Formula & Space group & Case & Method & Result \\
\hline
FeI12La6Na & R-3, #148 & - & HSE06 hybrid DFT & calculated Eg 1.65 eV \\
ClI2Rh & C2/m, #12 & - & optB88-vdW & bulk modulus K 21 GPa \\
Gd11O24Y5 & C2, #5 & at 300 K & r2SCAN meta-GGA & percentage ratio of third-order to harmonic forces under classical thermal sampling 15; 4ph percentage of the scattering rate of heat-carrying modes 2; tunnelling contribution as a percentage of thermal conductivity 6 \\
F5GaZn & Immm, #71 & +1.5% uniaxial strain along [100] & HSE06+BSE & lowest direct exciton binding energy 1.330 eV; index of refraction at 589 nm (excitons included) 1.532 \\
KMnInF6 & P-31c & - & r2SCAN+U & zz component of the F electric-field-gradient tensor in its principal axis system 6.36 ×10²¹ V/m²; electric field gradient asymmetry η at the fluorine nucleus 0.74 \\
CdHgO3Zn & P1, #1 & - & DFT (PBEsol) & cell volume per atom 14.8 Å^3/atom \\
CuF3 & Im-3, #204 & at 600 K & r2SCAN meta-GGA & CV 3.36 MJ/(m³ K); percentage ratio of third-order to harmonic forces under classical thermal sampling 27 \\
C32H32N2O2 & P-1, #2 & - & r2SCAN+rVV10 & energy separation ΔE to the next valence band 0.55 eV \\
SnTi2 & I4/mmm, #139 & +1.2% shear strain between [001] and [100] & r2SCAN meta-GGA & lowest zone-centre optic mode frequency (negative when imaginary) 191.2 cm-1 \\
Sc2PdGa2 & C2/m & - & r2SCAN meta-GGA & Re εr at 633 nm wavelength -3.4; imaginary part of the relative permittivity at 633 nm 14 \\
Ti4GaP & P4/mcc & - & r2SCAN meta-GGA & imaginary part of the interband dielectric function at 3 eV 12; imaginary part of the interband dielectric function at 5 eV 8.6 \\
Fm-3m ZrB12(100) on I41md NbAs(001) & - & - & r2SCAN+rVV10 & smallest cross-interface atomic separation 2.11 Å \\